Simulation summary

[rev-vdW-DF2] tungstenite (tungsten disulfide) (#194), free-standing 2D crystal, 2 ML: cleaving energy = 0.4 J m⁻²
[PBEsol] ordered GaP0.5As0.5 (#31), +2% biaxial strain parallel to (001): lowest Γ-point phonon frequency excluding acoustic modes (imaginary reported as negative) = 73.75 cm⁻¹
[r²SCAN] Bi2 F5 Na3 O2 (#139): atomic volume = 14 Å3/atom
[perturbation theory for the dielectric response (r2SCAN)] Na1 P1 Sr1 (#189): high-frequency relative permittivity used in polaron modelling = 6.71